With r²SCAN0, we obtain for Ba$_{2}$InSbSe$_{5}$ in No. 36 a unit-cell volume of 1092 Å³ and a number of atoms in the cell of 36.

Calculations on Ir$_{5}$RhCo$_{10}$ in No. 21 with GGA-PBEsol yield a volume of the unit cell of 374.7 Å³, a number of atoms in the cell of 32 and a volume per atom of 11.71 Å³.

With PET-OMat-S (machine-learned potential), we obtain for TiTa$_{4}$Re$_{5}$ in No. 123 a unit cell volume (Z = 1) of 162.3 Å³.

Calculations on MnAlF$_{5}$ in No. 63 with r²SCAN+U yield a conventional cell volume (Z = 4) of 338.2 Å³.

With r²SCAN, we obtain for BeSi$_{2}$P$_{2}$ in No. 141 a unit cell volume of 348.2 Å³ and a number of atoms in the cell of 20.

With HISS, we obtain for Hf3Ti2W in Cmmm a conventional cell volume of 237.2 Å³, a number of atoms in the cell of 12 and a volume per atom of 19.77 Å³.

Calculations on Y2Se2Te in P-3m1 with r²SCAN yield a unit cell volume (5 atoms) of 145.1 Å³ and a volume per atom of 29.02 Å³.

Calculations on RbMgNaTe$_{2}$ in No. 119 with PET-MAD-S 1.6 (machine-learned potential) yield a unit-cell volume (Z = 2) of 348.4 Å³.

Calculations on In2Al2As2SbP in Pm with PET-OMAD-S+D3(BJ) (machine-learned potential) yield a cell volume (8 atoms) of 203.0 Å³.

With r²SCAN+rVV10, we obtain for Ba2Sr3CaTe6 in C2/m a volume of the conventional unit cell of 919.0 Å³, a number of atoms in the cell of 24 and a volume per atom of 38.29 Å³.

Calculations on La7Pb3O2 in Cmmm with r²SCAN yield a unit cell volume of 656.9 Å³ and a number of formula units Z of 2.

Calculations on Ta$_{2}$Au in No. 136 with r²SCAN yield a cell volume V (30 atoms) of 525.9 Å³ and a volume per atom of 17.53 Å³.

With GGA-PBEsol, we obtain for ScZr$_{2}$Cu$_{3}$Al$_{3}$ in No. 38 a cell volume of 292.3 Å³ and a number of formula units Z of 2.

With GGA-PBEsol, we obtain for Y3Rh2Ag in P4/mmm a unit cell volume of 123.4 Å³ and a number of atoms in the cell of 6.

With MACE-MPA-0 (machine-learned potential), we obtain for Ru2C3 in P63/mmc a conventional cell volume (Z = 2) of 93.44 Å³ and a volume per atom of 9.344 Å³.

With SOGGA, we obtain for Ir4Sb4TeSe3 in R3 a unit-cell volume (hexagonal axes) of 721.0 Å³, a number of atoms in the cell of 36 and a volume per atom of 20.03 Å³.

Calculations on GaAlSe3 in Cmc21 with r²SCAN+rVV10 yield a unit cell volume of 458.0 Å³ and a number of atoms in the cell of 20.

With r²SCAN, we obtain for La$_{2}$V$_{3}$O$_{9}$ in No. 123 a conventional cell volume (14 atoms) of 167.7 Å³ and a volume per atom of 11.98 Å³.

Calculations on InAuPdSb in No. 156 with r²SCAN yield a cell volume V of 85.64 Å³ and a number of atoms in the cell of 4.

With MACE-MPA-0+D3(BJ) (machine-learned potential), we obtain for POBr$_{3}$ in No. 31 a cell volume V (10 atoms) of 320.8 Å³ and a volume per atom of 32.08 Å³.

Calculations on Ca$_{2}$AuO$_{2}$Cl in No. 166 with r²SCAN+rVV10 yield a unit-cell volume (hexagonal axes) of 334.6 Å³, a number of formula units Z of 3 and a volume per atom of 18.59 Å³.

Calculations on CsNbF6 in R-3 with PBE0 yield a unit-cell volume (hexagonal axes) of 485.3 Å³ and a number of formula units Z of 3.

With LDA, we obtain for BaAgCl$_{6}$ in No. 166 a cell volume (hexagonal axes) of 572.3 Å³, a number of atoms in the cell of 24 and a volume per atom of 23.84 Å³.

With r²SCAN+rVV10, we obtain for BaPb$_{4}$Se$_{5}$ in No. 139 a unit cell volume (20 atoms) of 610.8 Å³.

Calculations on tetragonal Mo$_{5}$Si$_{3}$ with GGA-PBEsol yield a volume of the unit cell of 454.7 Å³, a number of formula units Z of 4 and a volume per atom of 14.21 Å³.

Calculations on TlCaSbBr$_{6}$ in No. 149 with vdW-DF3-opt2 yield a volume of the unit cell (Z = 1) of 323.1 Å³.

With r²SCAN, we obtain for Sr3CaCu2Sb2 in P-4m2 a volume of the unit cell of 232.3 Å³ and a number of formula units Z of 1.

With HSE06, we obtain for RbSrBi in No. 129 a cell volume (6 atoms) of 289.9 Å³.

Calculations on Pt$_{5}$InSi in No. 123 with GGA-PBEsol yield a unit cell volume (7 atoms) of 109.7 Å³.

Calculations on FePt$_{2}$ in No. 189 with PET-OMat-S (machine-learned potential) yield a cell volume V of 129.8 Å³, a number of atoms in the cell of 9 and a volume per atom of 14.42 Å³.

With r²SCAN, we obtain for CaPd2Ga2 in P4/nmm a cell volume (10 atoms) of 186.6 Å³ and a volume per atom of 18.66 Å³.

With LDA, we obtain for InMnSn in P4/nmm a unit cell volume (6 atoms) of 115.3 Å³ and a volume per atom of 19.22 Å³.